First-principles data

- CrO6SeTl (P312): r2SCAN meta-GGA E_hull 83 meV atom⁻¹, cohesive energy Ec 3.97 eV per atom, density of states at the Fermi energy 0.03 per eV per atom, bare Sommerfeld coefficient 0.72 mJ/(mol K²), calculated density 7.04 g cm⁻³, formation enthalpy with spin-orbit coupling -1.164 eV per atom
- TiNb2Pd (P4mm): r2SCAN meta-GGA E_hull 63 meV atom⁻¹, cohesive energy Ec 5.63 eV per atom, density of states at the Fermi energy 0.78 per eV per atom, bare Sommerfeld coefficient 7.40 mJ/(mol K²), calculated density 8.37 g cm⁻³
- N6Ta2TiW3 (P3m1): PBEsol+DMFT electronic heat capacity coefficient 13.22 mJ/(mol K²)
- Ag3Bi2Sr (C2/m): r²SCAN+rVV10 E_hull 74 meV atom⁻¹, cohesive energy Ec 3.05 eV per atom, density of states at the Fermi energy 0.26 per eV per atom, bare Sommerfeld coefficient 3.72 mJ/(mol K²), calculated density 9.14 g cm⁻³, formation enthalpy with spin-orbit coupling -0.272 eV per atom
- HfMnNb2 (Immm): r2SCAN meta-GGA E_hull 115 meV atom⁻¹, cohesive energy Ec 5.57 eV per atom, density of states at the Fermi energy 0.71 per eV per atom, bare Sommerfeld coefficient 6.72 mJ/(mol K²), calculated density 10.3 g cm⁻³, formation enthalpy with spin-orbit coupling 0.037 eV per atom
- rock-salt scandium bismuthide (ScBi): r²SCAN+rVV10, quasi-harmonic to first order, at constant pressure, with the electrons' part, if any heat capacity at constant pressure at room temperature (r2SCAN) 49.0 J/(mol K)
- CaHf3Se8Ti (R-3m): r²SCAN+rVV10 E_hull 16 meV atom⁻¹, cohesive energy Ec 5.37 eV per atom, density of states at the Fermi energy 0.22 per eV per atom, bare Sommerfeld coefficient 6.6 mJ/(mol K²), calculated density 6.34 g cm⁻³, formation enthalpy with spin-orbit coupling -1.615 eV per atom
- Hf3MnN (Cmcm): PBEsol+DMFT electronic heat capacity coefficient 11.675 mJ/(mol K²)
- Ni6SbSc12 (Im-3): r2SCAN meta-GGA E_hull 10 meV atom⁻¹, cohesive energy Ec 4.59 eV per atom, density of states at the Fermi energy 1.01 per eV per atom, bare Sommerfeld coefficient 45.2 mJ/(mol K²), calculated density 4.59 g cm⁻³, formation enthalpy with spin-orbit coupling -0.446 eV per atom
- F6InZn (R-3): r2SCAN meta-GGA E_hull 79 meV atom⁻¹, cohesive energy Ec 3.44 eV per atom, density of states at the Fermi energy 0.24 per eV per atom, bare Sommerfeld coefficient 4.48 mJ/(mol K²), calculated density 4.67 g cm⁻³
- Ge4Ni11Y3 (P6_3/mmc): r2SCAN meta-GGA E_hull 123 meV atom⁻¹, cohesive energy Ec 4.80 eV per atom, density of states at the Fermi energy 0.83 per eV per atom, bare Sommerfeld coefficient 35.1 mJ/(mol K²), calculated density 7.94 g cm⁻³
- CuO8V3 (P-1): r2SCAN meta-GGA heat capacity at 50 K and constant volume 29 J/(mol K), heat capacity at 100 K and constant volume 88 J/(mol K), heat capacity at 200 K and constant volume 174 J/(mol K), heat capacity at 298 K and constant volume 220 J/(mol K), heat capacity at 600 K and constant volume 272 J/(mol K), heat capacity at 1000 K and constant volume 289 J/(mol K)
- Al2Au5La (Immm): r2SCAN meta-GGA E_hull 52 meV atom⁻¹, cohesive energy Ec 4.10 eV per atom, density of states at the Fermi energy 0.36 per eV per atom, bare Sommerfeld coefficient 6.88 mJ/(mol K²), calculated density 12.24 g cm⁻³, formation enthalpy with spin-orbit coupling -0.589 eV per atom
- Ga2LaMgNi2 (C2/m): PBEsol+DMFT electronic heat capacity coefficient 9.264 mJ/(mol K²)
- Fe0.71B0.19P0.1 metallic glass: r2SCAN meta-GGA (remark: a learned potential made the glass) vibrational contribution to the entropy at room temperature 2.96 k_B per atom, vibrational zero-point energy 50.1 meV atom⁻¹
- Ag2LaSr (P4/mmm): r2SCAN meta-GGA E_hull 21 meV atom⁻¹, cohesive energy Ec 3.12 eV per atom, density of states at the Fermi energy 0.77 per eV per atom, bare Sommerfeld coefficient 7.28 mJ/(mol K²), calculated density 6.36 g cm⁻³
- ScZr2In3 (Cmmm): r2SCAN meta-GGA E_hull 13 meV atom⁻¹, cohesive energy Ec 4.23 eV per atom, density of states at the Fermi energy 0.52 per eV per atom, bare Sommerfeld coefficient 7.38 mJ/(mol K²), calculated density 7.18 g cm⁻³
- Cu2LaPt (R3m): r2SCAN meta-GGA E_hull 95 meV atom⁻¹, cohesive energy Ec 4.89 eV per atom, density of states at the Fermi energy 0.39 per eV per atom, bare Sommerfeld coefficient 3.68 mJ/(mol K²), calculated density 9.83 g cm⁻³, formation enthalpy with spin-orbit coupling -0.526 eV per atom
- Ge3PdSc4 (Pmm2): r2SCAN meta-GGA E_hull 71 meV atom⁻¹, cohesive energy Ec 4.85 eV per atom, density of states at the Fermi energy 0.59 per eV per atom, bare Sommerfeld coefficient 11.12 mJ/(mol K²), calculated density 5.45 g cm⁻³
- Ba2In12Pt7 (P-6): r2SCAN meta-GGA E_hull 25 meV atom⁻¹, cohesive energy Ec 4.13 eV per atom, density of states at the Fermi energy 0.35 per eV per atom, bare Sommerfeld coefficient 17.2 mJ/(mol K²), calculated density 10.76 g cm⁻³, formation enthalpy with spin-orbit coupling -0.650 eV per atom
- Mg2C3 (magnesium sesquicarbide) (Pnnm): r2SCAN meta-GGA lattice vibrational entropy at 50 K 2.0 J/(mol K), lattice vibrational entropy at 100 K 12.0 J/(mol K), lattice vibrational entropy at 200 K 42.5 J/(mol K), lattice vibrational entropy at 298 K 72.0 J/(mol K), lattice vibrational entropy at 600 K 139.5 J/(mol K), lattice vibrational entropy at 1000 K 196.5 J/(mol K)
- Si2Ti3 (P6_3/mmc): PBEsol, harmonic PBEsol first phonon gap edge ratio (upper/lower, 1 if gapless) 1, PBEsol zero-point energy 49.6 meV atom⁻¹, PBEsol vibrational entropy S_vib at 298 K 111.0 J/(mol K)
- VO(PO4) (vanadyl phosphate) (P4/n): r²SCAN+rVV10 lattice vibrational entropy at 50 K 5.6 J/(mol K), lattice vibrational entropy at 100 K 24.5 J/(mol K), lattice vibrational entropy at 200 K 66.5 J/(mol K), lattice vibrational entropy at 298 K 105.7 J/(mol K), lattice vibrational entropy at 600 K 198.1 J/(mol K), lattice vibrational entropy at 1000 K 278.6 J/(mol K) [experiment: VO(PO4) (phase not stated): standard entropy = 125.1 J/(mol K) (298 K)]
- La2NiMnO6 (lanthanum nickel manganite) (R32): a learned potential, harmonic, at constant volume, without any electrons' part, on a structure that the potential relaxed and DFT didn't harmonic phonon heat capacity at 298 K calculated with a machine-learned potential 198 J/(mol K)